Formula; Space group; Theory; Remark; Result
CaMgSn2O6; Imm2; SevenNet-0+D3(BJ) (machine-learned potential); -; "volume of the unit cell 242.7 Å³; number of formula units Z 2"
Os₂B₃; P6₃/mmc; PET-OMAD-S (machine-learned potential); -; "volume of the unit cell 94.61 Å³; number of atoms in the cell 10"
Pt₂CdGa; P4/mmm; LAK; -; "volume of the unit cell 67.11 Å³; number of formula units Z 1"
Sb₄AlN₃As₂; Cm; PET-OMAD-S (machine-learned potential); -; "volume of the unit cell 409.5 Å³; number of formula units Z 2"
HgI; P63mc; DFT-LDA; doubtful: it relaxed to a cell whose proportions differ from the given one's by over 8%; "volume of the unit cell 129.8 Å³; number of atoms in the cell 4"
Na₂CdSnS₄; I-4; r²SCAN+rVV10; -; volume of the unit cell (Z = 2) 413.9 Å³
W₂Mo₂GeSi₇; P4mm; HSE12; -; "volume of the unit cell 161.1 Å³; number of atoms in the cell 12"
NiPtCuAl; F-43m; DFT (PBE); -; "volume of the unit cell 210.6 Å³; number of atoms in the cell 16; volume per atom 13.16 Å³"
B20 PtAl; P2₁3; HSE06 hybrid DFT; -; "volume of the unit cell 115.7 Å³; number of formula units Z 4"
Ba2CrNpO6; Fm-3m; DFT (PBEsol); -; volume of the unit cell (40 atoms) 552.4 Å³
ScOs2; P63/mmc; PBE0; -; volume of the unit cell (Z = 4) 196.9 Å³
ZrPdSn; Pnma; r2SCAN meta-GGA; -; "volume of the unit cell (12 atoms) 237.7 Å³; volume per atom 19.81 Å³"